Simulation summary

Crystal & Symmetry & Case & Functional & G0W0-corrected r2SCAN minimum direct band gap [eV] & G₀W₀/r²SCAN gap difference E$_{g}$(direct) − E$_{g}$(fundamental) [eV] \\
\hline
MgSO$_{4}$ & No. 82 & start: r²SCAN & G₀W₀@r²SCAN & 9.84 & 0.00 \\